Calculated properties

When Mg3Hf2 (space group R-3m, #166) is calculated with r2SCAN+SOC, the volume of the unit cell (hexagonal axes, Z = 3) is 339.4 Å³.

We ran r2SCAN on SnGe7Si4 (space group P1) and found that its cell volume (Z = 1) is 272.5 Å³.

We ran HISS on Nb2Ti3Ir (space group R-3m, #166) and found that its volume of the conventional unit cell (hexagonal axes, 18 atoms) is 300.6 Å³.

When Mn5Ga (space group Cmmm) is calculated with PBEsol, the cell volume is 133.3 Å³, the number of atoms in the cell is 12 and the volume per atom is 11.11 Å³.

We ran r2SCAN on VPt2Al3 (space group P21/m, #11) and found that its cell volume V (Z = 8) is 730.6 Å³.

When Sr2AlVO6 (space group Fm-3m, #225) is calculated with r2SCAN, the unit cell volume (40 atoms) is 437.2 Å³.

We ran r2SCAN on Mg5ZnSb2As2 (space group P3m1, #156) and found that its unit cell volume (10 atoms) is 228.5 Å³.

When AgIn3Te2Se3 (space group P1, #1) is calculated with r2SCAN+rVV10, the unit cell volume (9 atoms) is 274.1 Å³.

We ran r2SCAN+rVV10 on Cs2NpAt6 (space group Fm-3m, #225) and found that its cell volume V is 1763 Å³, its number of formula units Z is 4 and its volume per atom is 48.96 Å³.

When CuBSeS (space group P-4, #81) is calculated with PBEsol, the conventional cell volume (Z = 4) is 242.4 Å³ and the volume per atom is 15.15 Å³.

We ran r2SCAN on Pb4Ta2O9 (space group P63/m, #176) and found that its unit cell volume (Z = 2) is 485.4 Å³.

When Au2In (space group Cmcm, #63) is calculated with PBEsol, the conventional cell volume (12 atoms) is 228.5 Å³.

When MoFe2Al (space group Fm-3m, #225) is calculated with PET-OMat-S (machine-learned potential) (remark: not the ground state), the unit cell volume (Z = 4) is 199.5 Å³.

When D023 TiAl3 (space group I4/mmm, #139) is calculated with EAM (force field), the unit-cell volume (Z = 4) is 272.3 Å³.

We ran PBE on SiO2 (space group Pna21, #33) and found that its unit-cell volume is 186.7 Å³ and its number of formula units Z is 4.

We ran SevenNet-0 (machine-learned potential) on BaN3Cl (space group P21/m) and found that its unit cell volume is 204.2 Å³ and its number of atoms in the cell is 10.

When NdInOSe2 (space group P4/nmm) is calculated with PET-OMat-S (machine-learned potential), the unit cell volume (Z = 2) is 228.4 Å³.

We ran r2SCAN on α-OsP4 and found that its unit cell volume (10 atoms) is 155.2 Å³.

We ran r2SCAN+D3(BJ)-ATM on pyrochlore Lu2Hf2O7 and found that its unit cell volume (88 atoms) is 1107 Å³ and its volume per atom is 12.58 Å³.

When GeSi7C8 (space group P3m1, #156) is calculated with GFN1-xTB (tight binding), the unit cell volume is 182.6 Å³, the number of atoms in the cell is 16 and the volume per atom is 11.41 Å³.

When VWN2 (space group P-62m) is calculated with r2SCAN, the cell volume is 113.0 Å³ and the number of atoms in the cell is 12.

When elpasolite Cs2LiLaI6 is calculated with SevenNet-0 (machine-learned potential), the unit cell volume is 1855 Å³, the number of atoms in the cell is 40 and the volume per atom is 46.37 Å³.

When InI (space group Cmcm, #63) is calculated with r2SCAN+rVV10, the unit cell volume is 288.0 Å³ and the number of atoms in the cell is 8.

We ran WC on LaYCdZn (space group P4mm, #99) and found that its cell volume V (4 atoms) is 100.3 Å³.